First-principles data

## Sn$_{2}$Te$_{5}$ in C2/m, no. 12
r2SCAN meta-GGA results
formation energy from the elements: -0.10 eV atom⁻¹

## InNiF$_{6}$ in P$\bar{1}$, no. 2, at T = 600 K
r2SCAN+U results
median mean free path (MFP) of heat-conducting phonons: 11 nm
median phonon group velocity (heat-carrying modes): 2.9 km/s
thermal-conductivity-weighted median phonon lifetime: 3.5 ps

## Ag$_{2}$LaBa in P4/mmm, no. 123
r2SCAN meta-GGA results
average QTAIM atomic volume of Ba: 30.8 Å³
average QTAIM atomic volume of La: 24.7 Å³
average QTAIM atomic volume of Ag: 34.0 Å³

## Zn$_{2}$Rh$_{3}$W in P4/mmm, no. 123
r2SCAN meta-GGA results
5d-projected electron count per W site in the occupied bands: 4.7
centre of gravity of the occupied W 5d states with respect to the Fermi energy: -3.01 eV
4d-projected electron count per Rh site in the occupied bands: 8.5
centre of gravity of the occupied Rh 4d states with respect to the Fermi energy: -2.59 eV
3d-projected electron count per Zn site in the occupied bands: 10
centre of gravity of the occupied Zn 3d states with respect to the Fermi energy: -6.99 eV

## α-GeTe in R3m, interstitial Al, in the growth that favours it most
r2SCAN+rVV10 with HSE06 band edges results
remark: further charges may be stable
formation energy in the +3 charge state with the Fermi level at the valence band maximum: 2.16 eV
formation energy in the +2 charge state with the Fermi level at the valence band maximum: 2.52 eV

## Sn$_{2}$AgRh$_{3}$ in C2/m, no. 12
r2SCAN meta-GGA results
formation energy from the elements: -0.34 eV atom⁻¹

## K3GdBr6 in C2
r2SCAN+rVV10 results
hole effective mass at 10° from the normal to the ab plane: 2.8 m0
effective hole mass along a direction 10° from the a axis: 9.0 m0
b-axis hole effective mass: 13 m0

## Ir on AlGaN2(0001)
r2SCAN with HSE06 band edges results
remark: this method failed its lab check
n-type Schottky barrier height: 2.70 eV
p-type Schottky barrier height: 1.48 eV